| compound | symmetry | functional | result | experiment |
|---|---|---|---|---|
| As2Ba2O5 | P2_1/c, no. 14 | r2SCAN meta-GGA | energy above the convex hull 93 meV atom⁻¹; E_coh 4.90 eV per atom; ρ_calc 5.24 g/cc | - |
| Br6In3K2Rb | C2/m, no. 12 | r²SCAN+rVV10 | energy above the convex hull 53 meV atom⁻¹; E_coh 2.94 eV per atom; ρ_calc 3.77 g/cc | - |
| Li4US5 | I4/m | r2SCAN meta-GGA | energy above the convex hull 22 meV atom⁻¹; E_coh 4.14 eV per atom; ρ_calc 3.88 g/cc; SOC-corrected formation energy -1.497 eV per atom | - |
| Ba2GaLaS5 | P-1, no. 2 | r²SCAN+rVV10 | energy above the convex hull 12 meV atom⁻¹; E_coh 5.10 eV per atom; ρ_calc 4.33 g/cc | - |
| Ce2Rb2Te5 | Cmce, no. 64 | r²SCAN+rVV10 | energy above the convex hull 106 meV atom⁻¹; E_coh 3.92 eV per atom; ρ_calc 5.57 g/cc; SOC-corrected formation energy -1.391 eV per atom | - |
| AgBSe2 | P-1, no. 2 | r²SCAN+rVV10 | energy above the convex hull 144 meV atom⁻¹; E_coh 3.75 eV per atom; ρ_calc 4.61 g/cc | - |
| Cs2PaSe3 | C2/m | r²SCAN+rVV10 | energy above the convex hull 0.0 meV atom⁻¹; E_coh 4.38 eV per atom; ρ_calc 5.55 g/cc; SOC-corrected formation energy -1.622 eV per atom | - |
| BiBr2F | Immm, no. 71 | r²SCAN+rVV10 | energy above the convex hull 60 meV atom⁻¹; E_coh 2.97 eV per atom; ρ_calc 5.46 g/cc; SOC-corrected formation energy -1.261 eV per atom | - |
| trilithium tantalate | P2/c, no. 13 | r2SCAN meta-GGA | energy above the convex hull 0.0 meV atom⁻¹; E_coh 5.71 eV per atom; ρ_calc 5.92 g/cc; SOC-corrected formation energy -2.707 eV per atom | - |
| Ag2CeLaO2Se2 | P4mm, no. 99 | r2SCAN meta-GGA | energy above the convex hull 15 meV atom⁻¹; E_coh 5.24 eV per atom; ρ_calc 7.16 g/cc | - |
| Cl4NaTl | I4_1/a, no. 88 | r²SCAN+rVV10 | energy above the convex hull 10 meV atom⁻¹; E_coh 2.79 eV per atom; ρ_calc 3.95 g/cc; SOC-corrected formation energy -1.321 eV per atom | - |
| CdS4Y2 thiospinel | - | r²SCAN+rVV10 | energy above the convex hull 6 meV atom⁻¹; E_coh 5.14 eV per atom; ρ_calc 3.95 g/cc | density = 3.94 g/cm³ (spinel, calculated from X-ray cell) |
| InTi2Cl8 | C2/m | r²SCAN+U+rVV10 | energy above the convex hull 181 meV atom⁻¹; ρ_calc 2.48 g/cc | - |
| C2H10O3S | P2_1/c, no. 14 | r²SCAN+rVV10 | energy above the convex hull 97 meV atom⁻¹; E_coh 3.73 eV per atom; ρ_calc 1.35 g/cc | - |
| AcCu2F8Na | I422, no. 97 | r²SCAN+U | energy above the convex hull 35 meV atom⁻¹; ρ_calc 5.27 g/cc; SOC-corrected formation energy -2.943 eV per atom | - |
| ClO2Rb | Cmcm, no. 63 | r2SCAN meta-GGA | energy above the convex hull 357 meV atom⁻¹; E_coh 2.70 eV per atom; ρ_calc 3.17 g/cc | - |